Simulation summary

When NaYCl4 (space group P2/c) is calculated with r2SCAN+rVV10, the conventional cell volume (Z = 2) is 319.8 Å³ and the volume per atom is 26.65 Å³.